Q: What does revPBE+D3 give for distorted-rutile NbO₂ (space group I4₁/a, #88)?
A: The unit cell volume is 1127 Å³, the number of atoms in the cell is 96 and the volume per atom is 11.74 Å³.

Q: What does PET-OMat-S (machine-learned potential) give for tetragonal SnFeSi (space group I4/mmm, #139)?
A: The unit cell volume is 189.6 Å³, the number of formula units Z is 4 and the volume per atom is 15.80 Å³.

Q: What does r²SCAN give for Ho2NiIn (space group Cmcm)?
A: The unit cell volume is 369.4 Å³ and the number of atoms in the cell is 16.

Task: estimate the GGA-PBE result for orthorhombic W₃Mo (space group Ama2, #40).
Answer: unit cell volume 260.4 Å³ and number of formula units Z 4